DFT results

crystal	space group	theory	remark	result
Ba3CaTi4O12	Pmm2, #25	DFT (r2SCAN)	-	total magnetic moment per formula unit 0.00 μB
Sn7RuO16	R-3, #148	r2SCANh	-	net moment per formula unit 0.00 μB
SrRuO3	P4/mmm	DFT-PBE	-	magnetic moment 0.00 μB per formula unit
MgZrNi2Bi2	Pmn21, #31	r2SCAN+rVV10	-	magnetic moment per formula unit 0.00 μB
full-Heusler Co2MnGa	-	DFT (r2SCAN)	-	total moment μ_tot 4.40 μB per formula unit
CsCoFeO4	I-4, #82	hybrid DFT (HSE06)	-	total magnetic moment 0.00 μB per formula unit
Ba3(PO4)2	R-3m, #166	DFT (r2SCAN)	-	magnetic moment 0.00 μB/formula unit
Zn2Si2O3(PO4)2	C2, #5	DFT (r2SCAN)	-	magnetic moment 0.00 μB/formula unit
Ir4Co	I4/m, #87	HSE12s	other calculations of this phase find no net moment	total spin moment 2.61 μB per formula unit
Cs2ReCl6	Fm-3m, #225	r2SCAN+rVV10	-	total spin moment 0.00 μB per formula unit
Bi2O3	C2/c	r2SCAN+rVV10	-	magnetic moment 0.00 μB per formula unit
K4Au2O	I4/mmm, #139	hybrid DFT (HSE06)	-	magnetic moment 0.00 μB per formula unit
NiRuCl6	C2, #5	r2SCAN+U+rVV10	-	total magnetization per formula unit 0.00 μB
Ag2CuSnS4	I-42m	r2SCAN+rVV10	-	total magnetization per formula unit 0.00 μB
Co3Au	Pm-3m	DFT-PBE	another spin order may be lower	net moment per formula unit 5.17 μB
Na3LaSb2	P-3m1	r2SCAN+rVV10	-	magnetic moment per formula unit 0.00 μB
Cu2InGaS4	I-42m	DFT (r2SCAN)	-	total moment μ_tot 0.00 μB per formula unit
ScSbO4	I41md, #109	DFT (r2SCAN)	-	magnetic moment 0.00 μB/formula unit
NaAgNb4Br4F24	P-1, #2	rev-vdW-DF2	-	net moment 0.00 μB/formula unit
Ti2Ag3	I4/mmm, #139	DFT-PBEsol	another spin order may be lower	magnetic moment 1.30 μB per formula unit
ZrFe5B2	Immm, #71	DFT-PBEsol	-	magnetic moment 8.90 μB/formula unit
Co4Al	C2/m	DFT-PBEsol	another spin order may be lower	net moment 5.55 μB/formula unit
BaY2O4	Pmmn, #59	r2SCAN+rVV10	-	total magnetization per formula unit 0.00 μB
Ba2YCu2InO7	P4/mmm, #123	r2SCAN+U	-	net magnetic moment 0.00 μB per formula unit